sodium diselenide in R3m, No. 160 | DFT-HSE06 | cell volume V (hexagonal axes) 311.5 Å³ | number of atoms in the cell 12
CuAl2Te3I in Cm, No. 8 | HSE06+D3 | cell volume V 410.3 Å³ | number of atoms in the cell 14
BiSb3Se3Te3 in Cm, No. 8 | DFT-PBE | cell volume V 652.7 Å³ | number of formula units Z 2
TiCd5 in Cmmm, No. 65 | DFT-r2SCAN | cell volume V 243.8 Å³ | number of atoms in the cell 12
Sr2Co3O5 in Immm, No. 71 | HISS (remark: doubtful: it relaxed to a cell whose proportions differ from the given one's by over 8%) | cell volume V (Z = 2) 255.2 Å³ | volume per atom 12.76 Å³
Y2AlGe2 in Immm, No. 71 | DFT (LDA) | cell volume V (Z = 2) 202.2 Å³
chromium arsenate in I4_1md, No. 109 | r²SCAN+U | cell volume V (24 atoms) 230.2 Å³
LiMgPdSn in F-43m | DFT-PBEsol | cell volume V 265.4 Å³ | number of atoms in the cell 16
Ba2Cu6P3 in P-62m | DFT-r2SCAN | cell volume V 220.1 Å³ | number of formula units Z 1
Ni5PdSn2 in I4/mmm, No. 139 | SOGGA11 | cell volume V 230.4 Å³ | number of atoms in the cell 16 | volume per atom 14.40 Å³
V3Mn3Sn2 in P-6m2, No. 187 | DFT-PBEsol | cell volume V 112.6 Å³ | number of atoms in the cell 8
titanium pyrophosphate in C2/c, No. 15 | DFT-r2SCAN | cell volume V 453.2 Å³ | number of atoms in the cell 40 | volume per atom 11.33 Å³